Simulation summary

Compound, Symmetry, System, Theory, Remark, Electron effective mass [m_e]
triclinic NiCuP2O7, P-1, -, r2SCAN+U, -, 22.00
monoclinic KCsCAs2, Cm, (1+1) SL, r2SCAN, doubtful, 0.95